Computed values

Calculations on TlGaTe2 (thallium gallium telluride) (space group I4/mcm) with ensemble Monte Carlo (on r2SCAN's valleys corrected by HSE06) (remark: with couplings borrowed from higher states) yield a percentage fall in electron velocity from its maximum on doubling the field of 13 %, a peak drift velocity v_p of electrons of 0.37 10⁷ cm/s, an applied field needed to bring electrons to 90% of their highest drift velocity of 59 kV/cm, an electron mobility parallel to the electric field (Monte Carlo) of 67 cm²/Vs, an electron ⟨E⟩ at 20 kV/cm of 0.044 eV and an average electron velocity over the first 50 nm at 20 kV/cm of 0.13 10⁷ cm/s.